Ba2LuRuO6 in Fm-3m by r2SCAN => single-crystal elastic constant C11 309 GPa, single-crystal elastic constant C12 76.8 GPa, single-crystal elastic constant C44 79.0 GPa
BaAgScSe<sub>3</sub> in P2<sub>1</sub>/m by r²SCAN+rVV10 => single-crystal elastic constant C11 59.7 GPa, single-crystal elastic constant C12 31.9 GPa, single-crystal elastic constant C13 40.1 GPa, single-crystal elastic constant C22 102 GPa, single-crystal elastic constant C23 37.3 GPa, single-crystal elastic constant C33 87.8 GPa
AgZn3GaS5 in P1, interstitial H, in the growth that favours it most by r²SCAN with HSE06 band edges => formation energy E<sub>f</sub> of the defect with charge +1 for a Fermi level at the top of the valence band 0.39 eV, formation energy E<sub>f</sub> of the defect with charge -1 for a Fermi level at the top of the valence band 4.01 eV
BaMnTeO<sub>6</sub> in P312, at 300 K by r²SCAN+U => median phonon MFP for thermal transport 27 nm, median v<sub>g</sub> of heat-carrying phonons 2.6 km s⁻¹, κ-weighted median phonon relaxation time 12 ps